DFT results

[r²SCAN] MgCaS2 (space group P4/mmm) (remark: doubtful: it includes the strain energy of another functional's geometry): energy of mixing ΔE_mix (reference states: CaS and MgS, both in space group Fm-3m) = 81.53 meV atom⁻¹